Calculated properties

Formula	Space group	Case	Theory	Remark	Result
B2 MgPd	-	-1% biaxial strain in the (001) plane	RPBE	doubtful	average v_F 6.360 10⁵ m/s; total energy per atom referenced to zero strain -0.878 meV/atom
NbRu2Ti	Fm-3m	-	WC	-	average v_F 3.170 10⁵ m/s
α-Zr	P63/mmc	+2.4% uniaxial strain along [11-20]	DFT-PBEsol	doubtful	average v_F 2.903 10⁵ m/s
W3Mo	P4/mmm	-	DFT-PBEsol	doubtful	average v_F 6.221 10⁵ m/s
NaPb3	Pm-3m	-	PBE+D3(BJ)	doubtful	average v_F 6.020 10⁵ m/s
L12 Ag3Mg	Pm-3m	-	DFT-PBE	-	average v_F 12.02 10⁵ m/s; Voigt–Reuss–Hill shear modulus 27.40 GPa; Young's modulus (Voigt–Reuss–Hill average) 73.58 GPa; elastic stiffness coefficient c11 96.92 GPa; elastic stiffness coefficient c12 68.57 GPa; elastic stiffness coefficient c44 42.50 GPa
TiGe	P63/mmc	-	SCAN	doubtful	average v_F 2.824 10⁵ m/s
hexagonal close-packed La	-	-2.25% biaxial strain in the (10-10) plane, other dimensions held	PBEsol+SOC	doubtful	average v_F 3.028 10⁵ m/s
auricupride (AuCu3)	-	at 4 GPa	SCAN	doubtful	average v_F 8.674 10⁵ m/s
Ti2CuGa	P4/mmm	on the lattice of Ti2CuAl	DFT-PBE	doubtful	average v_F 2.645 10⁵ m/s
CsCl-type ScCu	-	-	DFT (r2SCAN)	doubtful	average v_F 5.403 10⁵ m/s
L11 PtCu	-	at 20 GPa	DFT-PBEsol	-	average v_F 7.908 10⁵ m/s; Drude plasma energy ħω_p averaged over directions 7.443 eV; in-plane Drude plasma frequency 8.305 eV; Drude ħω_p (c-axis component) 5.314 eV; orientation-averaged ρλ product 7.761 10⁻¹⁶ Ω m²; ρ_0λ within the basal plane 6.365 10⁻¹⁶ Ω m²
D022 VAl3	I4/mmm	-	DFT-PBEsol	-	average v_F 2.160 10⁵ m/s
hcp Zn	P63/mmc	-	DFT-PBEsol	doubtful	average v_F 14.66 10⁵ m/s
KSn	Cmcm	-	DFT (r2SCAN)	doubtful	average v_F 4.434 10⁵ m/s
CrB-type YSi	Cmcm	-	optB88-vdW	doubtful	average v_F 4.340 10⁵ m/s
VTaSi2	P-6m2	-	DFT-PBE	-	average v_F 2.772 10⁵ m/s
L12 YIn3	-	-3% biaxial strain in the (001) plane	DFT (r2SCAN)	doubtful	average v_F 6.981 10⁵ m/s
TaNbC	P3m1	-	DFT-PBEsol	doubtful	average v_F 3.204 10⁵ m/s